First-principles data

According to HSE06+SOC, electrons in orthorhombic perovskite YCoO<sub>3</sub> has a largest ratio of power factor to scattering time at 300 K of 28 ×10¹⁰ W/(m K² s), a largest ratio of power factor to scattering time at 600 K of 64 ×10¹⁰ W/(m K² s) and a largest ratio of power factor to scattering time at 900 K of 91 ×10¹⁰ W/(m K² s). According to r2SCAN+SOC, holes in BaAu2SiS4 [I222] has a largest ratio of power factor to scattering time at 300 K of 3.5 ×10¹⁰ W/(m K² s), a largest ratio of power factor to scattering time at 600 K of 9.1 ×10¹⁰ W/(m K² s) and a largest ratio of power factor to scattering time at 900 K of 15 ×10¹⁰ W/(m K² s).